First-principles data

Crystal & Symmetry & Case & Functional & Remark & Result & measured \\
\hline
CsCuTe3 & C2/c & - & r²SCAN+rVV10 & - & NN Cu–Te separation 2.51 Å; shortest Te–Te bond length 2.85 Å; NN Cs–Cu separation 3.66 Å & - \\
rubidium sodium neptunium chloride (RbNa$_2$NpCl$_6$) & R3 & - & r²SCAN+rVV10 & - & convex hull distance ΔE$_{hull}$ 62 meV atom⁻¹; cohesive energy 3.88 eV per atom; crystallographic density D$_x$ 3.35 g cm⁻³; formation energy per atom including spin-orbit coupling -2.264 eV per atom & - \\
intermetallic TaW$_3$ & Fm-3m & - & PBEsol + SOC & - & median phonon energy weighted by contribution to the resistivity at 77 K 20 meV & - \\
SnVO4 & Cmmm & at 600 K & r²SCAN+U & - & 3rd-order/2nd-order force ratio in percent for thermal displacements with classical statistics 19; percentage contribution of four-phonon processes to the scattering of heat-carrying phonons 10; off-diagonal contribution to lattice thermal conductivity in percent 7 & - \\
substitutional In on the Ge/Si site at the C49-TiSi$_2$(010)/Si$_{0.5}$Ge$_{0.5}$(001) interface & - & 1.62·10¹⁴ at./cm² & r2SCAN & a nearly equal site gives another shift; the Fermi level reaches a band edge; an idealized interface; this method failed its lab check & electron Schottky barrier height 0.58 eV; p-type SBH 0.01 eV & - \\
BiMoS & C2/m & - & r²SCAN+rVV10 & - & Mo NQCC (absolute value) 2.07 MHz; highest pure quadrupole resonance frequency of molybdenum 0.615 MHz; electric field gradient V$_{zz}$ at S -3.68 ×10²¹ V/m²; EFG asymmetry parameter η at the S site 0.08; S NQCC (absolute value) 6.17 MHz; highest pure quadrupole resonance frequency of sulfur 3.09 MHz & - \\
Sc$_4$SbS$_2$ & Cmcm & biaxially strained by -4.5% in the (001) plane & r2SCAN & - & distance from antimony to the furthest atom in its first coordination sphere 2.903 Å; lattice strain perpendicular to the (001) planes 4.593 % & - \\
MgB$_9$N & R-3m & - & r²SCAN shifted to the HSE06 gap & - & calculated onset–gap separation (E$_{onset}$ − E$_{gap}$) 0.67 eV; energy at which direct absorption first reaches 10 per micrometre 4.09 eV; direct absorption coefficient at 589 nm 0.00 per μm; theoretical maximum power conversion efficiency of a 0.5 μm thick solar cell from direct absorption 4.9 % & - \\
Sb$_2$S$_5$ (antimony pentasulfide) & P2$_1$/c & - & r²SCAN+rVV10 & - & B$_0$ 17 GPa & - \\
SrS$_3$O$_9$ & P2$_1$ & - & r2SCAN & without LO-TO splitting & highest optical phonon frequency at Γ 1312 cm⁻¹ & - \\
AgIn2PSe2 & I-4m2 & - & r²SCAN and r²SCAN+rVV10 & - & optical dielectric constant 9.07; ε$_0$ − ε$_∞$ 2.89; n 3.01; birefringence Δn 0.066; sub-bandgap reflectance 0.251; electronic contribution to the polarizability 28.1 Å³ per formula unit & - \\
TaAs2 & P6422 & - & GW (G0W0 from PBEsol) & doubtful & electronic density of states near the Fermi level (within about 0.2 eV) 0.509 states/eV per atom & - \\
NaAsS$_2$ & P2$_1$/c & conduction-band electrons & HSE06 + SOC & - & (PF/τ)_max (300 K) 6.2 ×10¹⁰ W/(m K² s); (PF/τ)_max (600 K) 19 ×10¹⁰ W/(m K² s); (PF/τ)_max (900 K) 34 ×10¹⁰ W/(m K² s) & - \\
LiSr$_2$SiO$_4$F & P2$_1$/m & evaluated at temperature T = 300 K & r2SCAN & - & lattice contribution to the thermal conductivity 1.4 W/(m K); k$_L$ (no isotope scattering) 1.4 W/(m K); lattice thermal conductivity at a grain size of 100 nm 1.3 W/(m K); thermal diffusivity of the lattice 0.56 mm²/s; ρc_v 2.51 MJ/(m³ K); heat-capacity-weighted anharmonic phonon linewidth as a percentage of frequency 7.2 & - \\
film of orthorhombic Cu$_3$Sn (001) on orthorhombic SrBi$_2$Ta$_2$O$_9$ (110) & - & - & r²SCAN+rVV10 & this method failed a lab check: work of separation & separation work 0.783 J m⁻² & - \\
zirconium titanium oxide (Zr$_3$TiO$_8$) & I-42m & substitutional niobium on the zirconium site (Nb$_{Zr}$), Wyck. 4d, x/a = 0, y/b = 0.5, z/c = 0.25 & DD-RSH-CAM & further charges may be stable & (+1/0) donor level above the valence band 4.21 eV; (+1/0) donor level below the conduction band 1.93 eV & - \\
Y9Al5S21 & R3 & - & r2SCAN & - & first-order pressure coefficient of the electronic gap -2.9 meV/GPa; calculated ∂E$_g$/∂(ln V) 0.19 eV; bulk modulus (K) 66.4 GPa & - \\
Sr2In3Sn3 & Pmmm & - & r2SCAN & - & N_4d(E$_F$) of Sr in states/(eV·Sr atom) 0.36; N_5s(E$_F$) of In in states/(eV·In atom) 0.098; N_5p(E$_F$) of In in states/(eV·In atom) 0.33; N_5s(E$_F$) of Sn in states/(eV·Sn atom) 0.067; N_5p(E$_F$) of Sn in states/(eV·Sn atom) 0.44 & - \\
intermetallic YZnSn$_2$ & P4/nmm & biaxially strained by +1% in the (001) plane & MACE-MPA-0 (machine-learned potential) & - & wavenumber of the lowest-lying optical phonon at the Brillouin zone centre (negative if imaginary) 46.43 cm⁻¹ & - \\
CaZrO$_3$ (calcium zirconate) & Cmcm & - & HSE06 & - & optical dielectric constant 4.00; n 2.00; birefringence Δn 0.020; sub-bandgap reflectance 0.111; electronic contribution to the polarizability 7.81 Å³ per formula unit & CaZrO3 (orthorhombic perovskite, Pnma): refractive index = 2.05 (at 589 nm, least principal value) \\
wurtzite beryllium oxide & P6$_3$mc & - & HSE06+D3 & - & heat of formation -2.9 eV per atom & formation enthalpy = -610 kJ/mol (298 K) \\
barium zinc silicide (BaZn$_3$Si) & P4/nmm & - & HSE06 & - & heat of formation -0.1 eV per atom & - \\
vanadium germanide (VGe) & P2$_1$3 & - & r2SCAN & - & imaginary part of the interband dielectric function at 3 eV 15; imaginary part of the interband dielectric function at 5 eV 15 & - \\
barium titanium tantalum oxide (Ba$_3$Ti$_4$Ta$_4$O$_{21}$) & C2/c & - & HSE06 & - & calculated energy gap 3.8 eV & - \\